InK3Cl6 [R-3] | PBEsol | bulk modulus B0 17 GPa
MnIrS4 [P21/c] | r²SCAN | bulk modulus B0 176 GPa
Ca3Ni7C2 [R-3m] | r²SCAN | bulk modulus B0 117 GPa
Zn3Mg4Sb2O12 [C2/c] | r²SCAN | bulk modulus B0 145 GPa
Rb2KScF6 [P21/c] | r²SCAN | bulk modulus B0 38 GPa
Ga4Ir3RhLa2 [P-4m2] | r²SCAN | bulk modulus B0 140 GPa
C5H9N2O8Tm [C222_1] | r²SCAN+rVV10 | bulk modulus B0 49 GPa
C13H22B2N2Zn [P-1] | r²SCAN+rVV10 | bulk modulus B0 12 GPa